Calculated properties

crystal & symmetry & functional & remark & result \\
\hline
Mg₃ZnV₈O₁₆ & C2 & r²SCAN+U & - & E_above_hull 0.0 meV atom⁻¹; ρ 4.45 g/cm³ \\
SrSn₅Se₆ & C2/m & r²SCAN+rVV10 & - & E_above_hull 57 meV atom⁻¹; cohesive energy of the solid 3.70 eV/atom; ρ 5.78 g/cm³; formation energy E_f calculated with spin–orbit coupling (SOC) -0.730 eV/atom \\
KNaBeF₄ & P2₁/m & DFT (r2SCAN) & - & E_above_hull 20 meV atom⁻¹; cohesive energy of the solid 4.59 eV/atom; ρ 2.74 g/cm³ \\
Rb₂CeNp₂S₆ & C2/m & r²SCAN+rVV10 & - & E_above_hull 25 meV atom⁻¹; cohesive energy of the solid 5.09 eV/atom; ρ 4.82 g/cm³; formation energy E_f calculated with spin–orbit coupling (SOC) -1.943 eV/atom \\
Ba₂CePoO₆ & R3̄ & DFT (r2SCAN) & - & E_above_hull 0.0 meV atom⁻¹; cohesive energy of the solid 5.43 eV/atom; ρ 7.00 g/cm³; formation energy E_f calculated with spin–orbit coupling (SOC) -2.631 eV/atom \\
C₁₄H₁₂CdO₇ & Ima2 & r²SCAN+rVV10 & - & E_above_hull 166 meV atom⁻¹; cohesive energy of the solid 5.10 eV/atom; ρ 2.01 g/cm³ \\
PdC₁₀N₂H₈I₂Cl₂ & P1̄ & r²SCAN+rVV10 & - & E_above_hull 310 meV atom⁻¹; cohesive energy of the solid 4.68 eV/atom; ρ 2.90 g/cm³; formation energy E_f calculated with spin–orbit coupling (SOC) -0.060 eV/atom \\
Cs₃Pr₃NpS₈ & R3̄m & r²SCAN+rVV10 & 4f levels left out & E_above_hull 10 meV atom⁻¹; ρ 4.42 g/cm³; net moment of the non-4f electrons 0.00 μB per formula unit \\
KAc₂US₆ & R3 & r²SCAN+rVV10 & - & E_above_hull 111 meV atom⁻¹; cohesive energy of the solid 5.33 eV/atom; ρ 5.10 g/cm³; formation energy E_f calculated with spin–orbit coupling (SOC) -2.028 eV/atom \\
Ba4Zr3S10 & I4/mmm & r²SCAN+rVV10 & - & E_above_hull 13 meV atom⁻¹; cohesive energy of the solid 5.57 eV/atom; ρ 4.27 g/cm³ \\
Li₄ThU₃Se₈ & R3̄m & DFT (r2SCAN) & - & E_above_hull 34 meV atom⁻¹; cohesive energy of the solid 4.66 eV/atom; ρ 6.84 g/cm³; formation energy E_f calculated with spin–orbit coupling (SOC) -1.587 eV/atom \\
K₃H₂Cl & P3̄m1 & r²SCAN+rVV10 & - & E_above_hull 13 meV atom⁻¹; cohesive energy of the solid 2.41 eV/atom; ρ 1.71 g/cm³ \\